compound; space group; system; experimental value; method; calculated VBM–CBM gap [eV]
KNaSb2O4; C2; -; -; hybrid DFT (HSE06); 3.0
Ti3Ta; Pmmn; -; Ti3Ta (phase not stated): band gap = 0 eV (a metal, no gap); TASK; 0.0
CmPSe4; P-1; -; -; hybrid DFT (HSE06); 2.0
TiTaWAl; P4mm; (110) surface, 6.9 Å film; -; r2SCAN+SOC; 0.0
SrZnPdGe2; I-4m2; on the lattice of SrMgPdGe2; -; BLYP; 0.0
Li5PaSe5; C2/m; -; -; DFT (r2SCAN); 1.7
Ag3Pd3InSb; Imm2; -1.2% biaxial strain in the (010) plane; -; hybrid DFT (HSE06); 0.0
GdAgSn; P63mc; -; -; hybrid DFT (HSE06); 0.0
ScCu4Zn; F-43m; -; -; HISS; 0.0
CaCo2Si2; P4/nmm; -; -; hybrid DFT (HSE06); 0.0
MnPtO4; P-1; -; -; hybrid DFT (HSE06); 2.2
rock-salt TiN; Fm-3m; -; band gap = 0 eV (rock-salt (B1), a metal, no gap); GW (G0W0 from PBEsol); 0.0